DFT-r2SCAN run on Al3Zr on amorphous Al2O3 (remark: a learned potential made the glass; this method failed a lab check: effective work function on HfO₂) finished: effective work function = 3.73 eV
DFT-r2SCAN run on Be3Al on a ZrO2 substrate (remark: a learned potential made the glass; this method failed a lab check: effective work function on HfO₂) finished: effective work function = 3.641 eV